According to DFT (r2SCAN), CrK3H7 [Fmm2] has a field gradient Vzz (Cr) of 4.03 ×10²¹ V/m², a field gradient's asymmetry (Cr) of 0.10, a quadrupole coupling size (Cr) of 14.6 MHz and a highest NQR line (Cr) of 7.32 MHz.